DFT results

Task: estimate the HSE06 result for the point defect v_Ag in rhombohedral silver bismuth selenide (R-3m, No. 166).
Answer: E(0/−) - E_VBM 0.00 eV and E_CBM - E(0/−) 0.72 eV

Task: estimate the SevenNet-l3i5 (machine-learned potential) result for Rb3Br2Cl (Cmcm, No. 63).
Answer: bulk modulus 12 GPa

Task: estimate the r2SCAN result for Ga12Y4Ge (Im-3m, No. 229).
Answer: avg. Bader vol. (Y) 16.2 Å^3, avg. Bader vol. (Ga) 20.3 Å^3 and avg. Bader vol. (Ge) 21.8 Å^3

Task: estimate the r2SCAN with HSE06 band edges result for the point defect v_O in Tb3ONSe2 (C2/m, No. 12) (remark: further charges may be stable).
Answer: zero-phonon transition energy for hole capture by the q = +1 defect 1.66 eV, relaxation energy E_rel (hole capture, initial charge +1) 0.71 eV, mean phonon energy ħω for hole capture at q = +1 34 meV, lower limit on the Huang–Rhys factor for hole capture by a center of charge +1 20.9, ΔEb (classical, nonradiative hole capture, q = +1) 0.32 eV and emission peak energy for radiative hole capture in charge state +1 0.96 eV

Q: What does r2SCAN give for SrIrSn2 (Cmcm)?
A: The first-neighbor distance r(Ir–Sn) is 2.74 angstrom and the first-neighbor distance r(Sr–Ir) is 3.20 angstrom.

Task: estimate the r2SCAN result for BP3N6 (P2_1/c, No. 14) (for T = 300 K).
Answer: a-axis lattice thermal conductivity 83 W m⁻¹ K⁻¹, κ_lat (b axis) 88 W m⁻¹ K⁻¹ and lattice thermal conductivity κl in the c direction 78 W m⁻¹ K⁻¹

Q: What does r2SCAN+rVV10 give for ScYBa2S5 (Cmc2_1, No. 36) (for T = 300 K)?
A: The lattice heat conductivity is 2.2 W m⁻¹ K⁻¹, the isotopically pure lattice thermal conductivity is 2.2 W m⁻¹ K⁻¹, the lattice thermal conductivity including grain-boundary scattering (100 nm grains) is 1.6 W m⁻¹ K⁻¹, the lattice thermal diffusivity is 1.5 mm²/s, the volumetric heat capacity at constant volume is 1.48 MJ/(m³ K) and the heat-capacity-weighted anharmonic linewidth (% of frequency) is 2.0.

Task: estimate the HSE06 result for ordered In0.75Al0.25P (I-42m, No. 121).
Answer: heat of formation -0.4 eV/atom

Q: What does r2SCAN+U give for Mn2YO5 (Pbam, No. 55)?
A: The heat of formation is -2.7 eV/atom.

Task: estimate the HSE06+D3 result for ordered Hg0.5Cd0.5Te (Pna2_1, No. 33).
Answer: bulk modulus calculated with the HSE06 hybrid functional 46 GPa, shear modulus calculated with the HSE06 hybrid functional 14 GPa, E (HSE06) 39 GPa, average acoustic velocity 1.6 km s⁻¹ and lowest shear modulus over all planes and directions 11.8 GPa

Task: estimate the r2SCAN result for Al6Ni (Cmcm, No. 63).
Answer: spectral width of the hyperbolic regime 0.00 eV and mean imaginary part of the interband dielectric function from 800 to 2500 nm 102

Q: What does r2SCAN+rVV10 give for Al2Cs3As3 (P2_1/m, No. 11)?
A: The avg. Bader vol. (Cs) is 36.7 Å^3, the avg. Bader vol. (Al) is 7.8 Å^3 and the avg. Bader vol. (As) is 41.6 Å^3.

Q: What does r2SCAN give for Al3Ga8In3 (Immm, No. 71)?
A: The stiffness coefficient c11 is 80.1 GPa, the stiffness coefficient c12 is 48.5 GPa, the stiffness coefficient c13 is 44.9 GPa, the stiffness coefficient c22 is 75.1 GPa, the stiffness coefficient c23 is 48.8 GPa and the stiffness coefficient c33 is 73.1 GPa.

Q: What does r2SCAN give for Fe2VSi (F-43m, No. 216) (remark: doubtful)?
A: The net magnetization is 0.6 Bohr magnetons per atom.

Task: estimate the r2SCAN result for Y3WO9B (P6_3, No. 173).
Answer: modulus of elasticity in shear 65.3 GPa, Young modulus 167 GPa, lateral contraction ratio ν 0.28, D_calc 6.06 g/cm^3, bulk modulus (K) 126 GPa and universal anisotropy index A^U 0.07

Q: What does r2SCAN+rVV10 give for InAsSe (Pnma)?
A: The D_calc is 5.55 g/cm^3, the formation energy ΔEcp relative to the most competing phases is 42 meV/atom and the cohesive energy is 3.21 eV/atom.